DFT results

Task: estimate the r2SCAN+rVV10 and r2SCAN result for MgHgSn2P4 (I-4).
Answer: electron Frohlich coupling 0.152, electron polaron binding 4.8 meV, electron polaron mass 0.095 m_e, hole Frohlich coupling 0.368, hole polaron binding 12 meV and mean longitudinal polar phonon 32 meV

Task: estimate the r2SCAN+rVV10 result for Ra2InSb2F (P212121).
Answer: density 6.86 g/cm³ and cohesive energy 3.79 eV/atom

Task: estimate the DFT-HSE06 result for the (10-14) surface of α-NaFeO2-type SrHfN2 (R-3m) (ending in N over SrHf, from the bulk band edges).
Answer: surface electron affinity 2.1 eV

Q: What does DFT-r2SCAN give for LaSc2O4 (Fd-3m)?
A: The mean Bader basin volume (La) is 22.2 Å³, the mean Bader basin volume (Sc) is 9.2 Å³ and the mean Bader basin volume (O) is 14.9 Å³.

Q: What does DFT-PBEsol give for Co substituting for Pd (next to 7 In, 6 Pd and 1 Zn) in Pd6ZnIn5 (C2/m) (1 in 12) (remark: doubtful)?
A: The net spin moment of the cell is 1.081 μB.

Task: estimate the r2SCAN+rVV10 result for Ba3Zn4 (Cmcm).
Answer: volume 30 Å³/atom

Q: What does r2SCAN+U give for MnTiSb2O8 (Cmmm)?
A: The volume is 11 Å³/atom.

Task: estimate the DFT (LDA) result for Ca2MgNBi (P4/mmm).
Answer: formation energy -1.2 eV/atom

Task: estimate the DFT-r2SCAN result for CoRu3 (P-6m2).
Answer: mean linear thermal expansion at 300 K 8.5 ppm/K, mean linear thermal expansion from 300 to 1000 K 9.1 ppm/K, fully quasi harmonic thermal expansion at 300 K 9.0 ppm/K, electrons part of thermal expansion 0.1 ppm/K, mean Gruneisen parameter at 300 K 2.39 and thermal pressure at 300 K 7.3 MPa/K

Q: What does DFT-r2SCAN give for Sc3MgO (Cm)?
A: The electrons outside the atoms per formula unit is 0.08.

Task: estimate the DFT-r2SCAN result for Ba2CaO3 (P-3m1).
Answer: bulk modulus 84 GPa

Task: estimate the DFT-HSE06 result for Ag2PdF4 (P21/c).
Answer: calculated band gap 2.9 eV

Task: estimate the DFT-r2SCAN result for Sc2Mg2Ag3Zn (P-4m2).
Answer: nearest neighbours (Sc–Ag) 2.87 Å, nearest neighbours (Sc–Zn) 2.87 Å and nearest neighbours (Mg–Ag) 2.88 Å

Q: What does r2SCAN+rVV10 give for C8H10O4 (P-1)?
A: The energy above hull is 231 meV/atom, the cohesive energy is 4.76 eV/atom and the density is 1.48 g/cm³.

Task: estimate the DFT-r2SCAN result for FeRh4Ge2 (R-3m).
Answer: absorption of a small sphere in water (400 to 700 nm) 12 μm²/μm³ and absorption of a small sphere in water (700 to 1350 nm) 4.4 μm²/μm³

Task: estimate the DFT-HSE06 result for Ba3HfTi2O9 (P-3m1).
Answer: calculated smallest direct gap 3.830 eV

Q: What does BEEF-vdW give for SrO2 (P42/mnm)?
A: The energy relative to the C2/c structure is 93.21 meV/atom.

Q: What does HSE06 with spin–orbit coupling give for p-type transport in Sr2CaS3 (P-3m1)?
A: The Seebeck coefficient at 600 K (doping 1e+18 per cm³) is 639 μV/K, the Seebeck coefficient at 600 K (doping 1e+19 per cm³) is 442 μV/K, the Seebeck coefficient at 600 K (doping 1e+20 per cm³) is 253 μV/K and the Seebeck coefficient at 600 K (doping 1e+21 per cm³) is 101 μV/K.

Task: estimate the PET-OMat-S (machine-learned potential) result for SnGe5SeTe5 (Pm).
Answer: lowest optical phonon at the zone centre (negative if imaginary) 45.92 cm⁻¹

Task: estimate the DFT-r2SCAN result for O_i in β-Ga2O3 (C2/m).
Answer: transition level above valence band (+1/0) 0.64 eV and transition level above valence band (0/-2) 2.34 eV

Q: What does DFT-r2SCAN give for CaMnFeSi2 (I-4m2)?
A: The shear modulus is 63.1 GPa, the Young's modulus is 152 GPa, the Poisson ratio is 0.20, the density is 4.20 g/cm³, the hydrostatic bulk modulus is 84.6 GPa and the universal anisotropy index is 0.25.

Task: estimate the rVV10 result for C8H4N2 (P21/c).
Answer: calculated band gap 3.1 eV

Task: estimate the HSEsol result for WO3 (P21/c).
Answer: net magnetic moment 0.0 μB/atom

Q: What does DFT-r2SCAN give for KMnOsO6 (P312)?
A: The electrons per atom (filled shells, O 2p) is 4.8 and the band centre from the valence band top (filled shells, O 2p) is -3.73 eV.